With DFT (PBEsol), we obtain for Ge3Si5C5Sn3 (Pm) a near-Fermi-level density of states (DOS, window half-width ≈ 0.4 eV) of 0.186 states/eV per atom. With rev-vdW-DF2, we obtain for Sr2Hf2Pb2Bi (Cc) (+4.5% [001]/[010] shear strain) a near-Fermi-level density of states (DOS, window half-width ≈ 0.4 eV) of 0.720 states/eV per atom. With DFT (PBEsol), we obtain for Zr4As5P3 (Pm) a near-Fermi-level density of states (DOS, window half-width ≈ 0.4 eV) of 0.186 states/eV per atom. Calculations on Sc2ZnCd (Fm-3m) with DFT-LDA yield a near-Fermi-level density of states (DOS, window half-width ≈ 0.4 eV) of 0.941 states/eV per atom, a Hill shear modulus of 40.86 GPa, a Hill-averaged Young's modulus of 106.4 GPa, a frequency of the highest optical mode at Γ in the computed cell of 216.0 1/cm, a Poisson's ratio νH in the Hill approximation of 0.302 and a polycrystalline longitudinal sound velocity of 4.936 km/s. Calculations on AuLi3 (Fm-3m) with PW91 yield a near-Fermi-level density of states (DOS, window half-width ≈ 0.4 eV) of 0.332 states/eV per atom. With DFT (PBEsol), we obtain for pyrite iron diselenide (remark: doubtful) a near-Fermi-level density of states (DOS, window half-width ≈ 0.4 eV) of 0.181 states/eV per atom. With DFT (PBEsol), we obtain for V2MoB6 (R-3m) a near-Fermi-level density of states (DOS, window half-width ≈ 0.4 eV) of 0.437 states/eV per atom, a Hill shear modulus of 219.9 GPa, a Hill-averaged Young's modulus of 532.9 GPa, a frequency of the highest optical mode at Γ in the computed cell of 931.4 1/cm, a Poisson's ratio νH in the Hill approximation of 0.212 and a polycrystalline longitudinal sound velocity of 9.976 km/s. With DFT (PBEsol), we obtain for AlPb (P4/mmm) (remark: doubtful) a near-Fermi-level density of states (DOS, window half-width ≈ 0.4 eV) of 0.532 states/eV per atom. Calculations on CuIr (P4/mmm) with r2SCAN meta-GGA yield a near-Fermi-level density of states (DOS, window half-width ≈ 0.4 eV) of 1.312 states/eV per atom and a mixing energy relative to Ir and Cu in the Fm-3m structure of 258.1 meV/atom. Calculations on IrPtCu2Al8 (C222) with DFT (PBE) yield a near-Fermi-level density of states (DOS, window half-width ≈ 0.4 eV) of 0.396 states/eV per atom. Calculations on Hf3NbC4 (Pm-3m) with DFT (PBE) yield a near-Fermi-level density of states (DOS, window half-width ≈ 0.4 eV) of 0.214 states/eV per atom. With AM05, we obtain for PtPdTe2Se2 (P2) ((2,2) superlattice) a near-Fermi-level density of states (DOS, window half-width ≈ 0.4 eV) of 0.408 states/eV per atom.